Task: estimate the DFT-HSE06 result for lead hafnium oxide (space group P4/mbm, no. 127).
Answer: volume of the unit cell (10 atoms) 139.3 Å³

Q: What does PET-MAD-S 1.6 (machine-learned potential) give for AgY4Mg3 (space group P4/mmm, no. 123)?
A: The cell volume is 213.3 Å³ and the number of formula units Z is 1.

Task: estimate the r²SCAN+U result for PdMnK2Cl6 (space group P21/c, no. 14).
Answer: volume of the unit cell (Z = 2) 486.4 Å³ and volume per atom 24.32 Å³

Task: estimate the DFT-HSE06 result for WMn3O6 (space group R-3, no. 148).
Answer: unit cell volume (hexagonal axes, 60 atoms) 713.4 Å³